Crystal & Symmetry & Method & Elastic stiffness constant C$_{11}$ [GPa] & Elastic stiffness constant C$_{12}$ [GPa] & Elastic stiffness constant C$_{13}$ [GPa] & Elastic stiffness constant C$_{33}$ [GPa] & Elastic stiffness constant C$_{44}$ [GPa] & Elastic stiffness constant C$_{66}$ [GPa] \\
\hline
intermetallic CaTa$_2$Ir$_2$ & I4/mmm & r²SCAN & 259 & 131 & 117 & 223 & 50.5 & 72.7 \\